Computed values

CaLa5Te6 [C2/m], (001) surface, ending in half a plane of CaLa2 over 3 Te / r²SCAN+rVV10 / surface energy: 1.08 J/m2